HSE06@PBE gives LiBaF3 [Pm-3m] (+1% uniaxial strain along [001]) a computed band gap E$_g$ of 8.81 eV. When unstrained LiBaF3 (Pm-3m) is measured, the band gap is 9.8 eV.